Calculated properties

r2SCAN+rVV10 gives the (001) surface of PtSe2 (space group Pbca) (ending in Se over Pt) a surface energy per unit area of 0.21 J m⁻². DFT (r2SCAN) gives the (10-10) Mn3O6W surface (space group #148) a surface energy per unit area of 1.07 J m⁻². DFT (r2SCAN) gives the (111) Bi2O7Ru2 surface (space group #227) a surface energy per unit area of 0.93 J m⁻². DFT (r2SCAN) predicts that the (102) surface of CaCuSi4O10 (space group P4/ncc) (ending in O over O and Cu) has a surface energy per unit area of 1.68 J m⁻².